HfAgRbTe₃ [P2₁/m] | r2SCAN+rVV10 | electron band mass 0.61 m_0
La2YScSe6 [P21/c] | r2SCAN+rVV10 | elastic stiffness constant C11 80.8 GPa | elastic stiffness constant C12 52.2 GPa | elastic stiffness constant C13 39.6 GPa | elastic stiffness constant C22 133 GPa | elastic stiffness constant C23 47.3 GPa | elastic stiffness constant C33 99.5 GPa
Sn₂Cu [Fm3̄m], using the IrSn₂ cell parameters | PBEsol+SOC (remark: doubtful) | electronic DOS in a window of about ±0.2 eV centered on the Fermi energy 0.468 states/eV per atom | average v_F 10.68 10⁵ m/s
Ag₃Y₂Ba [P4/mmm] | r2SCAN (remark: metallic, and in good metals electrons carry most of the heat) | Wiedemann–Franz electronic thermal conductivity at 300 K 25 W/mK | Pugh ratio (K/G) 2.57 | longitudinal wave speed c_L 3.42 km/s | v_t 1.73 km/s | average sound velocity 1.94 km/s | Θ_D 193 K | glass limit of κ_lat 0.43 W/mK
IrZr₃Y₃Te₂ [P6̄2m] | r2SCAN | D(E_F) with spin-orbit interaction 0.81 per eV per atom
BiSnLa₄O [Cmcm] | r2SCAN+rVV10 | O-site V_zz -0.16 ×10²¹ V/m² | η of the EFG at O 0.37 | O quadrupolar coupling magnitude 0.099 MHz | highest zero-field quadrupole resonance frequency of the O nuclei 0.029 MHz
Y₅AsTe₅ [C2/m] | r2SCAN+rVV10 | elastic stiffness constant C44 23.2 GPa | elastic stiffness constant C55 47.2 GPa | elastic stiffness constant C66 23.4 GPa | elastic stiffness constant C15 -18.5 GPa | elastic stiffness constant C25 1.1 GPa | elastic stiffness constant C35 15.4 GPa
URbF₆ [R3̄] | r2SCAN | net magnetization 0.12 μB per atom
Ga₆PuPa [P6̄m2] | r2SCAN | unscreened free-carrier plasma energy ħω_p 2.68 eV | minimum unscreened plasma energy over polarizations 2.11 eV | lowest plasmon frequency 14.48 eV | plasmonic FOM (−Re ε/Im ε) at 633 nm 0.04 | solar absorptance of an opaque sample 39 % | luminous transmittance of a 10 nm thick film 18 %
MoTlCl₆ [R3̄m] | r2SCAN+U+rVV10 | electron effective mass in the ab plane 4.1 m_0 | effective mass of electrons along the crystallographic c axis 4.9 m_0
Ga₂Au₂CaSr [P3̄m1] | OFR2 | volume per atom 22.5 A^3/atom
Pb₂Cs₃Cl₉ [P3̄m1] | r2SCAN+rVV10 | C_abs/V of a small sphere in water (400–700 nm) 5.8 μm²/μm³ | C_abs/V of a small sphere in water (700–1350 nm) 6.8 μm²/μm³